Calculated properties

La2TiRh4As3 (space group P-4m2, no. 115) by r2SCAN meta-GGA -> real permittivity ε′ at 633 nm 8.6, imaginary permittivity ε″ at 633 nm 17
amorphous Sn43Zn34Ga23 oxide by r2SCAN+rVV10 (remark: a learned potential made the glass) -> mass density 6.031 g/cc, Young's modulus of elasticity 111.436 GPa, mean cation coordination number 5.072, average bond length d_avg 2.011 angstrom, E_form -1.756 eV per atom
ErAgTe2 (space group P-421m, no. 113) by r2SCAN+rVV10 and r2SCAN -> elastic stiffness C11 73.3 GPa, elastic stiffness C12 35.8 GPa, elastic stiffness C13 40.7 GPa, elastic stiffness C33 68.2 GPa, elastic stiffness C44 29.3 GPa, elastic stiffness C66 40.5 GPa
Tl2PuTa3O12 (space group R-3m, no. 166) by r2SCAN meta-GGA -> ΔE_hull 100 meV atom⁻¹, atomization energy per atom 6.16 eV per atom, ρ 7.87 g/cc, formation energy E_f calculated with spin–orbit coupling (SOC) -2.543 eV per atom